First-principles data

YGeS (P4/nmm, no. 129) by DFT (r2SCAN) => ρ × λ parallel to the c axis 160.6 10⁻¹⁶ Ω m²
strontium lanthanum silver silicide SrLaAg2Si2 (P-3m1, no. 164) by DFT (r2SCAN) => ρ × λ parallel to the c axis 614.3 10⁻¹⁶ Ω m²
LaYSbO2 (I4mm, no. 107) by DFT (r2SCAN) => ρ × λ parallel to the c axis 7467 10⁻¹⁶ Ω m²
Cd2PtAg (P4/mmm), on the lattice of Mg2PtAg by DFT (r2SCAN) => ρ × λ parallel to the c axis 9.471 10⁻¹⁶ Ω m²
CaMgZn2Al2 intermetallic (P-3m1, no. 164), lattice fixed to that of BaMgZn2Al2 by DFT-PBEsol => ρ × λ parallel to the c axis 14.72 10⁻¹⁶ Ω m²
LaRu2Al2B (P4/mmm) by DFT (r2SCAN) => ρ × λ parallel to the c axis 18.89 10⁻¹⁶ Ω m²
Pt3Zn2Sb (P-3m1), on the lattice of Rh3Zn2Sb by DFT-PBEsol => ρ × λ parallel to the c axis 8.374 10⁻¹⁶ Ω m²
CaCuAl (P4/nmm) by DFT (r2SCAN) => ρ × λ parallel to the c axis 36.15 10⁻¹⁶ Ω m²